Computed values

C1 Cl6 Y4 [Pbam, no. 55] | r2SCAN+rVV10 | states at the Fermi level per eV per atom of its element (Y 4d) 0.74 | states at the Fermi level per eV per atom of its element (C 2p) 0.043 | states at the Fermi level per eV per atom of its element (Cl 3p) 0.038
NbMnB [P-62m] | DFT-r2SCAN | states at the Fermi level per eV per atom of its element (Nb 4d) 0.21 | states at the Fermi level per eV per atom of its element (Mn 3d) 0.85 | states at the Fermi level per eV per atom of its element (B 2p) 0.086
LaGe3 [P63/mmc] | DFT-r2SCAN | states at the Fermi level per eV per atom of its element (La 5d) 0.44 | states at the Fermi level per eV per atom of its element (La 4f) 0.16 | states at the Fermi level per eV per atom of its element (Ge 4s) 0.047 | states at the Fermi level per eV per atom of its element (Ge 4p) 0.27
Li8HgGa2 [R-3m] | DFT-r2SCAN | states at the Fermi level per eV per atom of its element (Hg 5d) 0.008 | states at the Fermi level per eV per atom of its element (Ga 4s) 0.064 | states at the Fermi level per eV per atom of its element (Ga 4p) 0.79
Pu2Ir5B4 [Fmmm] | DFT-r2SCAN | states at the Fermi level per eV per atom of its element (Pu 6d) 0.18 | states at the Fermi level per eV per atom of its element (Pu 5f) 1.63 | states at the Fermi level per eV per atom of its element (Ir 5d) 0.13 | states at the Fermi level per eV per atom of its element (B 2p) 0.051
Au3 Si1 Sr3 [C2/m, no. 12] | DFT-r2SCAN | states at the Fermi level per eV per atom of its element (Sr 4d) 0.45 | states at the Fermi level per eV per atom of its element (Au 5d) 0.054 | states at the Fermi level per eV per atom of its element (Si 3p) 0.49
VNi2Rh [Pmmn] | DFT-r2SCAN | states at the Fermi level per eV per atom of its element (V 3d) 0.87 | states at the Fermi level per eV per atom of its element (Ni 3d) 0.37 | states at the Fermi level per eV per atom of its element (Rh 4d) 0.39
Gd1 Te4 Th1 [Imm2, no. 44] | r2SCAN+rVV10 | states at the Fermi level per eV per atom of its element (Gd 5d) 0.23 | states at the Fermi level per eV per atom of its element (Gd 4f) 0.021 | states at the Fermi level per eV per atom of its element (Th 6d) 0.25 | states at the Fermi level per eV per atom of its element (Th 5f) 0.092 | states at the Fermi level per eV per atom of its element (Te 5s) 0.006 | states at the Fermi level per eV per atom of its element (Te 5p) 0.10
Al2 Ce1 Ga2 [I4/mmm, no. 139] | DFT-r2SCAN | states at the Fermi level per eV per atom of its element (Ce 5d) 0.65 | states at the Fermi level per eV per atom of its element (Ce 4f) 0.82 | states at the Fermi level per eV per atom of its element (Ga 4s) 0.097 | states at the Fermi level per eV per atom of its element (Ga 4p) 0.27 | states at the Fermi level per eV per atom of its element (Al 3p) 0.14
Y6NiSe5 [C2/m] | DFT-r2SCAN | states at the Fermi level per eV per atom of its element (Y 4d) 0.42 | states at the Fermi level per eV per atom of its element (Ni 3d) 0.15 | states at the Fermi level per eV per atom of its element (Se 4p) 0.051
Co9 Ta2 W1 [P4/mmm, no. 123] | DFT-r2SCAN | states at the Fermi level per eV per atom of its element (Ta 5d) 0.081 | states at the Fermi level per eV per atom of its element (W 5d) 0.098 | states at the Fermi level per eV per atom of its element (Co 3d) 0.55
Ta6Mn7 [R-3m] | DFT-r2SCAN | states at the Fermi level per eV per atom of its element (Ta 5d) 0.76 | states at the Fermi level per eV per atom of its element (Mn 3d) 0.70
Ca1 Pd2 Sb1 [Pnma, no. 62] | DFT-r2SCAN | states at the Fermi level per eV per atom of its element (Ca 3d) 0.18 | states at the Fermi level per eV per atom of its element (Pd 4d) 0.20 | states at the Fermi level per eV per atom of its element (Sb 5s) 0.025 | states at the Fermi level per eV per atom of its element (Sb 5p) 0.40
Cr2 Ge2 La2 N1 [C2/m, no. 12] | DFT-r2SCAN | states at the Fermi level per eV per atom of its element (La 5d) 0.19 | states at the Fermi level per eV per atom of its element (La 4f) 0.042 | states at the Fermi level per eV per atom of its element (Cr 3d) 0.41 | states at the Fermi level per eV per atom of its element (Ge 4s) 0.012 | states at the Fermi level per eV per atom of its element (Ge 4p) 0.16 | states at the Fermi level per eV per atom of its element (N 2p) 0.073
Bi2 La7 N2 Si1 [I4/mmm, no. 139] | r2SCAN+rVV10 | states at the Fermi level per eV per atom of its element (La 5d) 1.01 | states at the Fermi level per eV per atom of its element (La 4f) 0.13 | states at the Fermi level per eV per atom of its element (Si 3p) 0.22 | states at the Fermi level per eV per atom of its element (Bi 6s) 0.006 | states at the Fermi level per eV per atom of its element (Bi 6p) 0.12 | states at the Fermi level per eV per atom of its element (N 2p) 0.063
Cu4 Si4 Y3 [Immm, no. 71] | DFT-r2SCAN | states at the Fermi level per eV per atom of its element (Y 4d) 0.32 | states at the Fermi level per eV per atom of its element (Cu 3d) 0.083 | states at the Fermi level per eV per atom of its element (Si 3p) 0.17